Computed values

Formula; Symmetry; System; Functional; Sommerfeld constant [mJ/(mol K²)]
Hf2CrMn3; R-3m; -1.5% uniaxial strain along [1-100]; PBEsol+DMFT; 51.894
monoclinic Ca2Fe2Ge2N; No. 12; (010) surface plane, 3.9 Å thick film; PBEsol+DMFT; 14.791
trigonal chromium molybdenum vanadium nitride (Cr2MoVN4); No. 156; -; PBEsol+DMFT; 15.408
tetragonal Ni6PdCo intermetallic; No. 123; -; PBEsol+DMFT; 207.44
monoclinic Ca2Rh2Ag intermetallic; No. 12; -; PBEsol+DMFT; 15.365
tetragonal YRu2GeAs; No. 107; -; PBEsol+DMFT; 4.315
tetragonal Nb3MnFe2 intermetallic; No. 123; -; PBEsol+DMFT; 41.610
Nb2SnReSe8; Cm; +0.75% uniaxial strain along [010]; PBEsol+DMFT; 13.96
tetragonal Ti2MnRh2CoAl2; No. 115; -; PBEsol+DMFT; 5.408
hexagonal Ni3AuIn2 intermetallic; No. 191; -; PBEsol+DMFT; 15.510
hexagonal V4AuAsO2; No. 187; using the Ti4AuAsO2 cell parameters; PBEsol+DMFT; 42.040
orthorhombic vanadium tungsten phosphide (VWP2); No. 26; -; PBEsol+DMFT; 6.412
trigonal magnesium lanthanum nickel antimonide (MgLaNi2Sb2); No. 164; using the MgLaNi2As2 cell parameters; PBEsol+DMFT; 6.864
NbMo2Se4Te2; P3m1; -; PBEsol+DMFT; 9.693
tetragonal barium nickel oxide (Ba2NiO4); No. 139; (001) surface plane, 6.4 Å thick film; PBEsol+DMFT; 6.979
tetragonal tantalum niobium sulfide (TaNbS4); No. 109; -; PBEsol+DMFT; 8.892
LuNi6Se8; Fm-3m; on the lattice of LuCu6Se8; PBEsol+DMFT; 556.2
TaMo2B2; P4/mbm; (100) surface, 6.1 Å film; PBEsol+DMFT; 12.205
LaPdGe2Si; -; (100) film, thickness ≈ 11 Å, indices referred to the ordered cell; PBEsol+DMFT; 3.725
Co4Ni4N; Pmm2; 2 + 2 superlattice; PBEsol+DMFT; 140.94
orthorhombic Hf4TiC2N3; No. 71; -; PBEsol+DMFT; 9.04
rhombohedral Ge2RuNbO6; No. 146; -; PBEsol+DMFT; 13.34
V7Ga2O6; C2/m; -; PBEsol+DMFT; 27.91
tetragonal terbium ruthenium boride (TbRu2B2); No. 139; -; PBEsol+DMFT; 8.270
tetragonal hafnium titanium nitride (Hf4TiN5); No. 87; (110) surface plane, 14.9 Å thick film; PBEsol+DMFT; 11.55
tetragonal strontium cobalt phosphide (SrCo2P4); No. 139; -; PBEsol+DMFT; 12.418
orthorhombic strontium copper sulfide (Sr2CuS3); No. 71; using the Ba2CuS3 cell parameters; PBEsol+DMFT; 1.884
tetragonal NiAu2 intermetallic; No. 139; -; PBEsol+DMFT; 7.200
cubic RuIr3 intermetallic; No. 221; -; PBEsol+DMFT; 8.940
tetragonal Pd8Ga intermetallic; No. 139; -; PBEsol+DMFT; 25.101
SrCo2Ga2; P4/nmm; -; PBEsol+DMFT; 9.370
tetragonal IrRh6In intermetallic; No. 123; -1.5% strain applied along the [001] axis; PBEsol+DMFT; 17.672